{"formula": "Sr3C14O3", "sg": "P21, No. 4", "xc": "r2SCAN+rVV10", "cell volume [Å³]": 916.0, "number of formula units Z": 4}